DFT results

PET-OMat-S (machine-learned potential) predicts that GaSc2BP4 (Pm) has a conventional cell volume of 139.2 Å³ and a number of atoms in the cell of 8.
r2SCAN+rVV10 gives monoclinic niobium tetraiodide (NbI4) (Cc, no. 9) a conventional cell volume (Z = 8) of 1431 Å³.
GGA-PBEsol gives cubic HfMnCoRh (F-43m, no. 216) a conventional cell volume of 228.9 Å³ and a number of formula units Z of 4.
r2SCAN+rVV10 predicts that trigonal NbRe2Se2Te4 (P3m1, no. 156) has a conventional cell volume (9 atoms) of 227.4 Å³ and a volume per atom of 25.27 Å³.
B3LYP gives Ga31AlO48 (R3) a conventional cell volume (hexagonal axes) of 2364 Å³, a number of atoms in the cell of 240 and a volume per atom of 9.850 Å³.
MACE-MPA-0 (machine-learned potential) predicts that rhombohedral WTi2VC4 (R3m, no. 160) has a conventional cell volume (hexagonal axes) of 237.7 Å³ and a number of atoms in the cell of 24.
PET-OMAD-S (machine-learned potential) gives SiSn (P3m1) a conventional cell volume of 160.2 Å³, a number of formula units Z of 3 and a volume per atom of 26.70 Å³.
PW91 gives orthorhombic Pb2Ti2O5S (Amm2, no. 38) a conventional cell volume (20 atoms) of 317.3 Å³.